Simulation summary

Task: estimate the DFT-r2SCAN result for SrPdAg4 (space group P-6m2).
Answer: lightness in the CIE L*a*b* color space 82, CIE 1976 a* coordinate 7, CIELAB b* 16 and C* 18

Task: estimate the DFT-r2SCAN result for Mg8NiAg2 (space group C2/m).
Answer: lightness in the CIE L*a*b* color space 90, CIE 1976 a* coordinate 0.00, CIELAB b* 1 and C* 1

Task: estimate the DFT-r2SCAN result for CaPtAs (space group P-6m2).
Answer: lightness in the CIE L*a*b* color space 77, CIE 1976 a* coordinate -4, CIELAB b* 24 and C* 24

Q: What does DFT-r2SCAN give for SrAu3Si2 (space group C2/m)?
A: The lightness in the CIE L*a*b* color space is 78, the CIE 1976 a* coordinate is 3, the CIELAB b* is 3 and the C* is 4.

Q: What does DFT-r2SCAN give for Ni7SnP2 (space group I4/mmm)?
A: The lightness in the CIE L*a*b* color space is 79, the CIE 1976 a* coordinate is 0.00, the CIELAB b* is 5 and the C* is 5.

Q: What does DFT-r2SCAN give for CrRh2Zn (space group Fm-3m)?
A: The lightness in the CIE L*a*b* color space is 83, the CIE 1976 a* coordinate is -1, the CIELAB b* is 4 and the C* is 4.

Q: What does DFT-r2SCAN give for LaNiZn4 (space group P-6m2)?
A: The lightness in the CIE L*a*b* color space is 79, the CIE 1976 a* coordinate is -5, the CIELAB b* is 0.00 and the C* is 5.

Q: What does r2SCAN+rVV10 give for K3Ga2Sb2 (space group Immm)?
A: The lightness in the CIE L*a*b* color space is 62, the CIE 1976 a* coordinate is 1, the CIELAB b* is -1 and the C* is 2.

Q: What does DFT-r2SCAN give for La2TiRh3P4 (space group P-4m2)?
A: The lightness in the CIE L*a*b* color space is 75, the CIE 1976 a* coordinate is -2, the CIELAB b* is 7 and the C* is 8.

Task: estimate the DFT-r2SCAN result for CaCu2GaAl (space group Imm2).
Answer: lightness in the CIE L*a*b* color space 85, CIE 1976 a* coordinate -5, CIELAB b* 17 and C* 18

Q: What does DFT-r2SCAN give for Sr2Zn3In4Al (space group P-4m2)?
A: The lightness in the CIE L*a*b* color space is 81, the CIE 1976 a* coordinate is 4, the CIELAB b* is -1 and the C* is 4.

Task: estimate the DFT-r2SCAN result for La2Y2In (space group R-3m).
Answer: lightness in the CIE L*a*b* color space 84, CIE 1976 a* coordinate 1, CIELAB b* 0.00 and C* 1

Q: What does DFT-r2SCAN give for BaAgIn2Ge (space group I4mm)?
A: The lightness in the CIE L*a*b* color space is 82, the CIE 1976 a* coordinate is 1, the CIELAB b* is 1 and the C* is 2.

Task: estimate the DFT-r2SCAN result for Sc6Si2BiSe3 (space group C2/m).
Answer: lightness in the CIE L*a*b* color space 69, CIE 1976 a* coordinate 3, CIELAB b* 1 and C* 3

Q: What does DFT-r2SCAN give for dimolybdenum phosphide (space group P21/m)?
A: The lightness in the CIE L*a*b* color space is 81, the CIE 1976 a* coordinate is 0.00, the CIELAB b* is 1 and the C* is 1.

Task: estimate the DFT-r2SCAN result for TiTa2Si2 (space group P4/mbm).
Answer: lightness in the CIE L*a*b* color space 78, CIE 1976 a* coordinate 1, CIELAB b* 9 and C* 9

Task: estimate the DFT-r2SCAN result for La4Pd2Sn5 (space group C2/m).
Answer: lightness in the CIE L*a*b* color space 77, CIE 1976 a* coordinate -2, CIELAB b* 6 and C* 6

Task: estimate the DFT-r2SCAN result for Hf4AuSiC2 (space group P-6m2).
Answer: lightness in the CIE L*a*b* color space 74, CIE 1976 a* coordinate -5, CIELAB b* 0.00 and C* 5

Q: What does DFT-r2SCAN give for CeCu2In (space group Fm-3m)?
A: The lightness in the CIE L*a*b* color space is 69, the CIE 1976 a* coordinate is 9, the CIELAB b* is 3 and the C* is 9.

Task: estimate the DFT-r2SCAN result for Tm3Ir (space group Pnma).
Answer: lightness in the CIE L*a*b* color space 75, CIE 1976 a* coordinate 1, CIELAB b* 6 and C* 6

Q: What does DFT-r2SCAN give for Ba2RhCu (space group Amm2)?
A: The lightness in the CIE L*a*b* color space is 74, the CIE 1976 a* coordinate is -1, the CIELAB b* is -2 and the C* is 2.

Q: What does DFT-r2SCAN give for NbSiSb (space group P4/nmm)?
A: The lightness in the CIE L*a*b* color space is 76, the CIE 1976 a* coordinate is 0.00, the CIELAB b* is -6 and the C* is 6.

Q: What does DFT-r2SCAN give for Sc4Ag3Zn (space group P4/mmm)?
A: The lightness in the CIE L*a*b* color space is 68, the CIE 1976 a* coordinate is 7, the CIELAB b* is -2 and the C* is 8.

Task: estimate the DFT-r2SCAN result for Hf3Zr2In (space group Cmmm).
Answer: lightness in the CIE L*a*b* color space 78, CIE 1976 a* coordinate 3, CIELAB b* 0.00 and C* 3

Task: estimate the DFT-r2SCAN result for ZrCoPdZn (space group F-43m).
Answer: lightness in the CIE L*a*b* color space 77, CIE 1976 a* coordinate -2, CIELAB b* 7 and C* 7

Q: What does DFT-r2SCAN give for Ca2MgCu4Ge3 (space group P-4m2)?
A: The lightness in the CIE L*a*b* color space is 76, the CIE 1976 a* coordinate is 7, the CIELAB b* is 7 and the C* is 10.

Task: estimate the r2SCAN+rVV10 result for Hf2TaSe6 (space group C2/m).
Answer: lightness in the CIE L*a*b* color space 71, CIE 1976 a* coordinate -5, CIELAB b* 18 and C* 18

Q: What does DFT-r2SCAN give for ScNi2Ga (space group P63/mmc)?
A: The lightness in the CIE L*a*b* color space is 75, the CIE 1976 a* coordinate is 5, the CIELAB b* is 4 and the C* is 7.

Task: estimate the DFT-r2SCAN result for CaYRhGe2 (space group C2/m).
Answer: lightness in the CIE L*a*b* color space 72, CIE 1976 a* coordinate 2, CIELAB b* -1 and C* 3

Q: What does DFT-r2SCAN give for ordered Hf0.5Zr1.5BiAs (space group P3m1)?
A: The lightness in the CIE L*a*b* color space is 73, the CIE 1976 a* coordinate is 3, the CIELAB b* is -4 and the C* is 5.

Task: estimate the DFT-r2SCAN result for Ti2NiRh2 (space group Cmc21).
Answer: lightness in the CIE L*a*b* color space 80, CIE 1976 a* coordinate 0.00, CIELAB b* 0.00 and C* 0.00

Task: estimate the DFT-r2SCAN result for HfNb3Mn4 (space group P4/mmm).
Answer: lightness in the CIE L*a*b* color space 83, CIE 1976 a* coordinate -1, CIELAB b* -1 and C* 2